First-principles data

- Ta3PdGa2C (Fd-3m): r2SCAN meta-GGA cell volume V 1614 Å³, number of atoms in the cell 112
- WC-type niobium nitride: DFT (PBE) cell volume V 21.92 Å³, number of atoms in the cell 2
- Hf₄TaZn₃ (P4/mmm): r2SCAN meta-GGA cell volume V (8 atoms) 147.1 Å³, volume per atom 18.39 Å³
- Pb₂Zn₂Se₃Te (C2): DFT (PBEsol) cell volume V 487.1 Å³, number of atoms in the cell 16
- V₄W (R-3m): DFT (PBEsol) cell volume V (hexagonal axes, Z = 3) 202.3 Å³
- MgPb7SeS7 (Cm): PET-OMAD-S (machine-learned potential) cell volume V 802.7 Å³, number of formula units Z 2
- Sc₅Ga₂Sb (I4/mcm): r2SCAN+rVV10 cell volume V (32 atoms) 680.3 Å³
- NaInSn₂ (P2₁2₁2₁): r2SCAN meta-GGA cell volume V (Z = 4) 481.1 Å³
- Li₂MgZnAs₂ (P-4m2): r2SCAN meta-GGA cell volume V (6 atoms) 110.2 Å³
- Al₄As₂Se₃ (Fdd2): r2SCAN+rVV10 cell volume V 3442 Å³, number of formula units Z 16
- Sr₃MgFe₂O₆ (P4/mmm): PET-OMat-S (machine-learned potential) cell volume V (Z = 1) 171.7 Å³
- tetragonal cesium perrhenate (I4₁/a): r2SCANh cell volume V (24 atoms) 513.8 Å³
- Hf₄Ni₃Rh (Pmm2): r2SCAN meta-GGA cell volume V (Z = 1) 130.9 Å³
- YAcO₂Cl₂ (Pmma): r2SCAN meta-GGA cell volume V (Z = 2) 234.0 Å³
- LiCdCrF₆ (P-31c): r2SCAN+U cell volume V 213.8 Å³, number of atoms in the cell 18
- Ge₂SnSe₂Te (I4/mmm): DFT-LDA cell volume V 294.1 Å³, number of formula units Z 2
- MgNi2Sb (Fm-3m): r2SCAN meta-GGA cell volume V (16 atoms) 228.2 Å³
- Fe₂AgAl₃ (P4/mmm): MACE-MPA-0 (machine-learned potential) cell volume V 78.46 Å³, number of formula units Z 1
- Nb₃Ru₅Ir₄ (Pmmm): r2SCAN+rVV10 cell volume V 174.3 Å³, number of atoms in the cell 12
- MgPbO2 (P4mm): DFT-LDA cell volume V (Z = 1) 63.28 Å³
- Ti₃Co₂Ga₃ (P-62m): r2SCAN meta-GGA cell volume V (Z = 1) 113.2 Å³, volume per atom 14.15 Å³
- GaIn2As2Sb (I-4m2): DFT (PBEsol) cell volume V (12 atoms) 339.7 Å³, volume per atom 28.30 Å³
- Mg₃TaO₄ (Cmmm): r2SCAN meta-GGA cell volume V (16 atoms) 156.9 Å³
- vanadium(II) fluoride (VF₂) (Pnma): r2SCAN meta-GGA cell volume V 151.8 Å³, number of formula units Z 4
- WAlN₂ (P3m1): r2SCAN+rVV10+SOC cell volume V 44.02 Å³, number of formula units Z 1, volume per atom 11.00 Å³
- LiGaO2 (Pna21): B3LYP cell volume V (16 atoms) 175.8 Å³
- Rb2PrTe2I (P-3m1): r2SCAN+rVV10 cell volume V (Z = 1) 251.3 Å³
- hexagonal tungsten mononitride (P-6m2): PET-OMAD-S (machine-learned potential) cell volume V (Z = 1) 20.21 Å³
- C5FeS5 (C2/c): LDA+U cell volume V 814.6 Å³, number of formula units Z 4
- perovskite RbVF₃: r2SCAN+U cell volume V (Z = 1) 73.45 Å³
- WMn₃B₄ (Pm): r2SCAN meta-GGA cell volume V (Z = 1) 72.48 Å³
- BaSrPb₂O₆ (Imm2): DFT (PBEsol) cell volume V 304.7 Å³, number of formula units Z 2